CoPd2Ni3 (space group Amm2) by PBE => conventional cell volume (12 atoms) 149.9 Å³
Ga4AsP3 (space group P-43m) by SevenNet-0 (machine-learned potential) => conventional cell volume 171.7 Å³, number of formula units Z 1
NdCrO3 (space group Pm-3m) by PBEsol (remark: not the ground state) => conventional cell volume (Z = 1) 55.02 Å³
CuZnCdScS4 (space group I-4) by PBEsol => conventional cell volume 335.7 Å³, number of atoms in the cell 16